DFT results

| crystal | symmetry | functional | remark | result |
|---|---|---|---|---|
| SrAuSi | P-6m2, No. 187 | BEEF-vdW | - | unit cell volume 75.60 Å³; number of formula units Z 1; volume per atom 25.20 Å³ |
| ZrMn6GaSi5 | P-6m2, No. 187 | HSE06 | doubtful | conventional cell volume 198.2 Å³; number of atoms in the cell 13 |
| Sc4TiN5 | R-3m, No. 166 | r2SCAN | - | volume of the conventional unit cell (hexagonal axes, Z = 3) 327.6 Å³ |
| Bi4Te4SeS | P2/m, No. 10 | rev-vdW-DF2 | - | volume of the unit cell 322.6 Å³; number of formula units Z 1; volume per atom 32.26 Å³ |
| NH4In4IBr4 | P2_1/m, No. 11 | r2SCAN+rVV10 | - | volume of the conventional unit cell 674.0 Å³; number of formula units Z 2 |
| V2RhPd | P4/mmm | r2SCAN | - | unit cell volume (Z = 1) 55.08 Å³ |
| AgZn2Ga | R3m, No. 160 | SOGGA | - | conventional cell volume (hexagonal axes) 183.5 Å³; number of formula units Z 3 |
| Ta2V2CN3 | Pm, No. 6 | r2SCAN | - | unit cell volume (Z = 1) 79.06 Å³ |
| AlB3P4 | Cm | GFN1-xTB (tight binding) | - | cell volume 228.1 Å³; number of formula units Z 2 |
| LaH (lanthanum monohydride) | P4_2/mmc, No. 131 | r2SCAN+rVV10 | - | volume of the conventional unit cell (Z = 2) 84.96 Å³; volume per atom 21.24 Å³ |
| In3PAsSb | Imm2, No. 44 | PBEsol+D3 | - | unit cell volume 348.9 Å³; number of atoms in the cell 12; volume per atom 29.07 Å³ |
| TiCrCo2Sb2 | R3m, No. 160 | PBEsol | - | volume of the unit cell (hexagonal axes) 289.9 Å³; number of formula units Z 3 |